Computed values

Crystal, Space group, Method, Result
CaBe2Ge2-type LaIr2Si2, -, PBE, unit-cell volume (10 atoms) 178.1 Å³; volume per atom 17.81 Å³
InAuP2, "P-4m2, No. 115", SCAN, unit-cell volume (4 atoms) 88.33 Å³
CdTe (cadmium telluride), "R3m, No. 160", PBEsol, "unit-cell volume (hexagonal axes, Z = 9) 615.1 Å³"
alpha-iron(III) oxide, "R-3c, No. 167", r2SCANh, "unit-cell volume (hexagonal axes, Z = 6) 298.8 Å³"